monoclinic RhAsP in P2_1/c
functional: r2SCAN
heat capacity at constant volume (50 K): 8.4 J/(mol K)
heat capacity at constant volume (100 K): 31.2 J/(mol K)
heat capacity at constant volume (200 K): 56.4 J/(mol K)
heat capacity at constant volume (298 K): 65.4 J/(mol K)
heat capacity at constant volume (600 K): 72.3 J/(mol K)
heat capacity at constant volume (1000 K): 73.8 J/(mol K)

α-ZnAl2S4
functional: r2SCAN
heat capacity at constant volume (50 K): 20.3 J/(mol K)
heat capacity at constant volume (100 K): 68.6 J/(mol K)
heat capacity at constant volume (200 K): 128.8 J/(mol K)
heat capacity at constant volume (298 K): 151.2 J/(mol K)
heat capacity at constant volume (600 K): 168.0 J/(mol K)
heat capacity at constant volume (1000 K): 172.2 J/(mol K)

KH2C10O8S4 in P-1
functional: r2SCAN
heat capacity at constant volume (50 K): 90 J/(mol K)
heat capacity at constant volume (100 K): 168 J/(mol K)
heat capacity at constant volume (200 K): 270 J/(mol K)
heat capacity at constant volume (298 K): 342 J/(mol K)
heat capacity at constant volume (600 K): 482 J/(mol K)
heat capacity at constant volume (1000 K): 558 J/(mol K)

ZnGa2SiAs4 in I-42m
functional: r2SCAN
heat capacity at constant volume (50 K): 50.4 J/(mol K)
heat capacity at constant volume (100 K): 110.4 J/(mol K)
heat capacity at constant volume (200 K): 164.8 J/(mol K)
heat capacity at constant volume (298 K): 182.4 J/(mol K)
heat capacity at constant volume (600 K): 195.2 J/(mol K)
heat capacity at constant volume (1000 K): 197.6 J/(mol K)

tetragonal Zr4NbC5 in I4/mmm
functional: r2SCAN
heat capacity at constant volume (50 K): 18 J/(mol K)
heat capacity at constant volume (100 K): 68 J/(mol K)
heat capacity at constant volume (200 K): 145 J/(mol K)
heat capacity at constant volume (298 K): 188 J/(mol K)
heat capacity at constant volume (600 K): 231 J/(mol K)
heat capacity at constant volume (1000 K): 242 J/(mol K)

hexagonal RbGe3TaO9 in P-6c2
functional: r2SCAN
heat capacity at constant volume (50 K): 62 J/(mol K)
heat capacity at constant volume (100 K): 125 J/(mol K)
heat capacity at constant volume (200 K): 209 J/(mol K)
heat capacity at constant volume (298 K): 256 J/(mol K)
heat capacity at constant volume (600 K): 316 J/(mol K)
heat capacity at constant volume (1000 K): 336 J/(mol K)

La4Ce3YN8 in R-3m
functional: r2SCAN
heat capacity at constant volume (50 K): 82 J/(mol K)
heat capacity at constant volume (100 K): 210 J/(mol K)
heat capacity at constant volume (200 K): 326 J/(mol K)
heat capacity at constant volume (298 K): 363 J/(mol K)
heat capacity at constant volume (600 K): 389 J/(mol K)
heat capacity at constant volume (1000 K): 395 J/(mol K)

orthorhombic ordered Mg0.75Cd0.25O in Cmmm
functional: r2SCAN
heat capacity at constant volume (50 K): 3.2 J/(mol K)
heat capacity at constant volume (100 K): 13.4 J/(mol K)
heat capacity at constant volume (200 K): 31.2 J/(mol K)
heat capacity at constant volume (298 K): 39.6 J/(mol K)
heat capacity at constant volume (600 K): 47.0 J/(mol K)
heat capacity at constant volume (1000 K): 48.8 J/(mol K)

L21 Au2ZrIn
functional: r2SCAN
heat capacity at constant volume (50 K): 57.2 J/(mol K)
heat capacity at constant volume (100 K): 83.6 J/(mol K)
heat capacity at constant volume (200 K): 95.2 J/(mol K)
heat capacity at constant volume (298 K): 97.6 J/(mol K)
heat capacity at constant volume (600 K): 99.2 J/(mol K)
heat capacity at constant volume (1000 K): 99.6 J/(mol K)

trigonal SrAlRuO6 in P312
functional: r2SCAN
heat capacity at constant volume (50 K): 29.7 J/(mol K)
heat capacity at constant volume (100 K): 68.4 J/(mol K)
heat capacity at constant volume (200 K): 128.7 J/(mol K)
heat capacity at constant volume (298 K): 165.6 J/(mol K)
heat capacity at constant volume (600 K): 206.1 J/(mol K)
heat capacity at constant volume (1000 K): 217.8 J/(mol K)

NaTbS2 in R-3m
functional: r2SCAN
heat capacity at constant volume (50 K): 24.8 J/(mol K)
heat capacity at constant volume (100 K): 59.6 J/(mol K)
heat capacity at constant volume (200 K): 86.0 J/(mol K)
heat capacity at constant volume (298 K): 93.2 J/(mol K)
heat capacity at constant volume (600 K): 98.0 J/(mol K)
heat capacity at constant volume (1000 K): 99.2 J/(mol K)

D0a NbNi3
functional: r2SCAN
heat capacity at constant volume (50 K): 16.4 J/(mol K)
heat capacity at constant volume (100 K): 54.8 J/(mol K)
heat capacity at constant volume (200 K): 84.4 J/(mol K)
heat capacity at constant volume (298 K): 92.4 J/(mol K)
heat capacity at constant volume (600 K): 98.0 J/(mol K)
heat capacity at constant volume (1000 K): 99.2 J/(mol K)